When HgO in P3221 (+2% axial strain along [11-20] at fixed cross-section) is calculated with r²SCAN+D3(BJ), the electron effective mass is 2.05 m_e.
We ran r²SCAN+rVV10 on TlCaBiCl6 in P-31c and found that its electron effective mass is 1.60 m_e.
When C13H16BNO2 in C2/c is calculated with r²SCAN+rVV10, the electron effective mass is 3.50 m_e.
When CsGeTaS5 in P-1 (biaxial ε∥ = +3.6%, (001) plane) is calculated with GGA-PBEsol, the electron effective mass is 0.55 m_e.
We ran r²SCAN on K2HfCl2F4 in C2/m and found that its electron effective mass is 6.20 m_e.
When MgGeO3 in P21/m is calculated with HSE06+D3, the electron effective mass is 0.39 m_e.
When ordered BaBr1.5Cl0.5 in P-4m2 is calculated with r²SCAN+rVV10, the electron effective mass is 0.78 m_e.
When Zr4O5N2 in I4cm is calculated with r²SCAN, the electron effective mass is 0.86 m_e.